{"compound": "HfAg₂Zn", "space_group": "Fm3̄m", "method": "HSE06", "elastic constant C44 [GPa]": 62.78, "Poisson's ratio (Hill average)": 0.389}
{"compound": "HgPdP₂O₇", "space_group": "C2/c", "system": "electrons as charge carriers", "method": "HSE06+SOC", "Seebeck coefficient at 900 K (doping 1e+18 per cm³) [μV/K]": -738, "Seebeck coefficient at 900 K (doping 1e+19 per cm³) [μV/K]": -540, "Seebeck coefficient at 900 K (doping 1e+20 per cm³) [μV/K]": -342, "Seebeck coefficient at 900 K (doping 1e+21 per cm³) [μV/K]": -148}
{"compound": "Na₃NdEr₂Te₆", "space_group": "C2/m", "method": "HSE06", "remark": "4f levels left out", "calculated band gap [eV]": 1.77}
{"compound": "La2HfO5", "space_group": "Pnma", "method": "r²SCAN", "vibrational free energy (50 K) [meV/atom]": 55, "vibrational free energy (100 K) [meV/atom]": 53, "vibrational free energy (200 K) [meV/atom]": 41, "vibrational free energy (298 K) [meV/atom]": 21, "vibrational free energy (600 K) [meV/atom]": -79, "vibrational free energy (1000 K) [meV/atom]": -268}
{"compound": "K₂Ag₂PuSe₄", "space_group": "C2/m", "method": "r2SCAN+rVV10 shifted to the HSE06 gap", "refractive index at long wavelengths": 2.78, "electronic permittivity": 7.71, "refractive index at 589 nm": 2.49, "birefringence at long wavelengths": 0.539, "birefringence at 589 nm": 0.186, "onset of direct absorption at 1 per μm [eV]": 1.15}
{"compound": "LaCuSe₂", "space_group": "P2/m", "method": "r2SCAN+rVV10", "hole mass (at 13° from c) [m_e]": 0.72, "hole mass (along b) [m_e]": 0.90, "hole mass (at 13° from the normal to the bc plane) [m_e]": 1.3}
{"compound": "La₂B₈O₁₅", "space_group": "P2/c", "system": "at a temperature of 600 K", "method": "r²SCAN", "lattice thermal conductivity within one 100 nm grain (a) [W/(m K)]": 3.3, "lattice thermal conductivity within one 100 nm grain (b) [W/(m K)]": 3.8, "lattice thermal conductivity within one 100 nm grain (c) [W/(m K)]": 3.9}
{"compound": "Hf2Ni3Au", "space_group": "P4mm", "method": "r²SCAN", "mean Bader basin volume (Hf) [Å³]": 12.9, "mean Bader basin volume (Ni) [Å³]": 14.6, "mean Bader basin volume (Au) [Å³]": 20.7}
{"compound": "AgCuZnSnSe4", "space_group": "I-4", "method": "r2SCAN+rVV10", "electron density of states mass [m_e]": 0.040, "effective density of conduction states at 300 K [per cm³]": 2e+17, "distance to the next conduction band [eV]": 1.82, "hole mass [m_e]": 0.63, "hole density of states mass [m_e]": 0.88, "effective density of valence states at 300 K [per cm³]": 2.1e+19}
{"compound": "Tl3TeO3F3", "space_group": "R3", "method": "r²SCAN", "calculated widest gap near the Fermi level [eV]": 3.131, "calculated gap between filled and empty levels [eV]": 3.131}
{"compound": "RbTlSe", "space_group": "R3m", "system": "cell parameters taken from RbTlS", "method": "HSE06", "calculated band gap [eV]": 1.92}
{"compound": "Ti₂InC MAX phase", "system": "electrons as charge carriers", "method": "HSE06+SOC", "Seebeck coefficient at 300 K (doping 1e+21 per cm³) [μV/K]": 7}
{"compound": "MnAs2O6", "space_group": "P-31m", "method": "r2SCAN+U", "energy of formation [eV/atom]": -1.64}
{"compound": "In₂AlP₃", "space_group": "I4̄m2", "system": "(116) slab, terminated by In₂AlP₃ over In₂AlP₃", "method": "r²SCAN", "surface energy [J/m2]": 0.80}
{"compound": "IrPd", "space_group": "P6̄m2", "method": "PBEsol", "density of states within about 0.2 eV of the Fermi level [states/eV per atom]": 1.689, "mean Fermi velocity [10⁵ m/s]": 2.979, "shear modulus (Hill average) [GPa]": 87.53, "Young's modulus (Hill average) [GPa]": 238.8, "elastic constant C11 [GPa]": 461.2, "elastic constant C12 [GPa]": 230.9}
{"compound": "AgAuCuSn", "space_group": "P2₁/m", "method": "BLYP", "remark": "doubtful: it includes the strain energy of another functional's geometry", "energy of formation [eV/atom]": 0.11}
{"compound": "BaP10", "space_group": "Cmc21", "method": "r2SCAN+SOC", "undoped Seebeck coefficient (900 K) [μV/K]": -75}
{"compound": "SrPd2SiAs", "space_group": "I4mm", "method": "r²SCAN", "resistivity times mean free path along worst axis [×10⁻¹⁶ Ω m²]": 18.0}
{"compound": "Sc₃MoN₄", "space_group": "P2/c", "method": "r2SCAN with the gap of HSE06, with independent particles", "film's extinction coefficient k at 365 nm": 1.96, "film's refractive index n at 365 nm": 2.24}
{"compound": "CaEu(OH)₂I₂", "space_group": "Cm", "method": "r²SCAN", "distance to the next valence band of its spin [eV]": 0.00}
{"compound": "SbSe", "space_group": "P3̄m1", "method": "rVV10", "lowest optical phonon at the zone centre (negative if imaginary) [cm⁻¹]": 19.00}
{"compound": "Ta₅GeB₂", "space_group": "I4/mcm", "method": "r²SCAN", "mean on site force constant (Ta) [N/m]": 304, "mean on site force constant (Ge) [N/m]": 242, "mean on site force constant (B) [N/m]": 173}
{"compound": "MgPtO₃", "space_group": "R3c", "method": "r²SCAN", "isochoric specific heat at 298 K [J/(g K)]": 0.335}
{"compound": "DyOF", "space_group": "R3̄m", "system": "Hᵢ, at the chemical potential limit most favorable to the defect", "method": "r2SCAN with HSE06 band edges", "formation energy with Fermi level at valence band top (charge +1) [eV]": -1.74, "formation energy with Fermi level at valence band top (charge -1) [eV]": 5.89}